With r²SCAN, we obtain for Ca11 Mn2 N10 (space group Cm) an elastic stiffness constant C44 of 23.5 GPa, an elastic stiffness constant C55 of 20.5 GPa, an elastic stiffness constant C66 of 29.8 GPa, an elastic stiffness constant C15 of -8.0 GPa, an elastic stiffness constant C25 of -4.8 GPa and an elastic stiffness constant C35 of -3.8 GPa.
With r²SCAN, we obtain for Al1 Pt5 (space group Cmmm) (remark: metallic, and in good metals electrons carry most of the heat) a K/G of 3.19, a longitudinal speed of sound of 4.39 km/s, a transverse acoustic velocity of 2.06 km/s, an average sound velocity of 2.32 km/s, a θ_Debye of 281 K and a minimum lattice thermal conductivity of 0.78 W m-1 K-1.
Calculations on I41/amd HfSiO4(100) on P63/mmc InGaO3(0001) with r²SCAN+rVV10 yield an ideal work of separation of 1.15 J/m^2, a shortest interatomic distance across the interface of 2.12 Å and an interface dipole of 1.53 eV.
With HSE, we obtain for interstitial Cu in amorphous HfO2 (mean over sites) (remark: this method failed its lab check; a learned potential made the glass) a defect U_eff, charge state +2 of 1.63 eV, a defect U_eff, charge state +1 of 2.80 eV and a defect U_eff, charge state 0 of -0.73 eV.
Calculations on C2H8AuClN4S2 (space group C2/c) with r²SCAN+rVV10 shifted to the HSE06 gap yield a n∞ of 1.92, a high-frequency dielectric constant of 3.69, a RI at 589 nm of 1.98, a birefringence Δn at long wavelengths of 0.281, a Δn(589 nm) of 0.321 and an Abbe coefficient of 19.
With r²SCAN+rVV10, we obtain for I41/a CaWO4(001) on R-3m BaGeF6(10-10) an ideal work of separation of 0.469 J/m^2, a shortest interatomic distance across the interface of 2.38 Å and an interface dipole of 0.333 eV.
With r²SCAN+U, we obtain for Ba2Y2Mn4O11 (space group Cmmm) a calculated band gap of 1.45 eV.
With r²SCAN+U+rVV10, we obtain for Cl4 Co1 Tl2 (space group P2₁/m) an electron DOS effective mass of 11 m_0, a CB effective density of states at 300 K of 9.4e+20 cm^-3, a ΔE to next CB (same spin) of 0.01 eV, a hole effective mass of 4.0 m_0, a hole density-of-states effective mass of 5.0 m_0 and a Nv at 300 K of 2.8e+20 cm^-3.
Calculations on Co7 Ir4 Mn1 W4 (space group Cm) (far pair) with PET-OMat-S (machine-learned potential) yield an E(pair) − E(isolated defects) of 0.005 eV.
With r²SCAN+rVV10, we obtain for TiRu(110) (Pm-3m) deposited on AlInAs₂(100) (P-4m2) [zincblende (110)] (remark: this method failed a lab check: work of separation) an ideal work of separation of 2.72 J/m^2.
With r²SCAN, we obtain for Cu2 F2 O1 (space group Ibam) (remark: has imaginary modes; may be too low, without LO-TO splitting) a highest lattice vibrational frequency of 638 cm^-1.
With r²SCAN, with independent particles, we obtain for Ag4 Ga4 Sr3 (space group Immm) (gap: HSE06, wavelength: 365, period: 100, width: 30, height: 150) a n_film(365 nm) of 1.11 and an Im(ñ) of the film at 365 nm of 1.50.
With r²SCAN with HSE06 band edges, we obtain for a vacant O site in MgMoO₄·H₂O (space group P-1) (site 2i at 0.41 0.03 0.22, in the growth that favours it most) (remark: further charges may be stable) a formation energy at the VBM for charge state +2 of -4.27 eV, a formation energy at the VBM for charge state +1 of -0.52 eV and a formation energy at the VBM for charge state 0 of 1.58 eV.
Calculations on Ga2 Ge1 Li2 S6 (space group Fdd2) with r²SCAN shifted to the HSE06 gap yield a photon energy at which the direct absorption coefficient reaches 1 μm⁻¹ of 3.91 eV, a calculated absorption onset energy minus bandgap of 0.17 eV, a photon energy at which the direct absorption coefficient reaches 10 μm⁻¹ of 4.22 eV, an α_dir(589 nm) of 0.00 per μm and an ideal solar conversion efficiency of a 0.5 micron thick PV cell without phonon-assisted absorption of 0.1 %.
Calculations on Ni2 O6 Sr3 (space group I4/mmm) with r²SCAN+U yield a volume of 13.2 Å³ per atom.
With r²SCAN, we obtain for Ba1 F8 Sc2 (space group C2/m) a net magnetization of 0.00 μB/atom.
Calculations on Li1 Pb1 Rb1 Se2 (space group C2/m) with r²SCAN+rVV10 yield an electron effective mass parallel to the layers of 0.30 m_0, an electron DOS effective mass of 0.40 m_0, a CB effective density of states at 300 K of 6.4e+18 cm^-3, a ΔE to next CB of 0.96 eV, a hole effective mass of 2.0 m_0 and an in-plane effective mass of holes of 2.3 m_0.
Calculations on HoAs(100) (Fm-3m) deposited on Ba₅Sb₄(100) (Cmce) with r²SCAN+rVV10 yield a shortest interatomic distance across the interface of 2.61 Å and an interface dipole of 0.160 eV.
With r²SCAN, we obtain for In2 Pd1 Sc1 (space group I4/mmm) a real dielectric function ε1(633 nm) of -8.3 and an imaginary part of the relative permittivity at 633 nm of 20.
With r²SCAN with spin–orbit coupling, we obtain for conduction-band electrons in Ag2 Mg2 O6 Te1 (space group C2/m) a thermoelectric power (TEP) at 300 K with doping of 1e+18 per cubic centimetre of -414 μV K⁻¹, a thermoelectric power (TEP) at 300 K with doping of 1e+19 per cubic centimetre of -222 μV K⁻¹ and a thermoelectric power (TEP) at 300 K with doping of 1e+20 per cubic centimetre of -74 μV K⁻¹.
With DFT-LDA, we obtain for InAl3Sb3As (space group P3m1) (remark: without LO-TO splitting) a maximum zone-center phonon frequency (no LO-TO splitting) of 353 cm^-1.
Calculations on C2 Ge2 Hf1 Si3 (space group P-4m2) with r²SCAN yield a mean density of states in a window of roughly ±0.2 eV centred on EF of 0.289 states/eV per atom.
Calculations on Mo1 Ni1 O9 P2 Zn1 (space group Pnma) with r²SCAN+U yield an average electron effective mass of 16.00 m_0.
With r²SCAN+rVV10, we obtain for amorphous La95Zr5 oxide (remark: a learned potential made the glass; this method failed its lab check; its conductivities tend to be low) an Allen–Feldman thermal conductivity κAF at T = 600 K of 0.787 W m-1 K-1.